Computed values

When PdAu₂Zn₇ (P3m1) is calculated with r²SCAN, the volume of the unit cell is 160.7 Å³ and the number of atoms in the cell is 10.

When SrHfTeO6 (P312) is calculated with WC, the volume of the unit cell is 132.1 Å³, the number of formula units Z is 1 and the volume per atom is 14.68 Å³.

We ran r²SCAN on RbGaSe₂ (C2) and found that its cell volume V (32 atoms) is 971.5 Å³ and its volume per atom is 30.36 Å³.

When TiCuAl6 (Fm-3m) is calculated with PET-OMAD-S (machine-learned potential), the volume of the unit cell (32 atoms) is 483.4 Å³.

We ran PET-MAD-S 1.6 (machine-learned potential) on Au₂B (Pnnm) (remark: doubtful: it relaxed to a cell whose proportions differ from the given one's by over 8%) and found that its cell volume V (Z = 2) is 92.53 Å³.

We ran r²SCAN on Lu₄PdPtN₄ (Cmmm) and found that its cell volume V is 281.8 Å³, its number of atoms in the cell is 20 and its volume per atom is 14.09 Å³.

We ran rSCAN on InGaSb (P63/mmc) and found that its volume of the conventional unit cell (Z = 2) is 146.6 Å³.

We ran HISS on Ti2FeH2 (I4/mmm) and found that its unit cell volume (Z = 2) is 91.68 Å³.